Calculated properties

- RbAgTe [P63/mmc], at 300 K: r2SCAN+rVV10 lattice thermal conductivity 1.5 W/(m K), isotopically pure lattice thermal conductivity 1.5 W/(m K), lattice thermal conductivity in 100 nm grains 1.0 W/(m K), lattice thermal diffusivity 1.2 mm²/s, isochoric heat capacity 1.22 MJ/(m³ K), heat capacity weighted anharmonic linewidth percent of frequency 3.4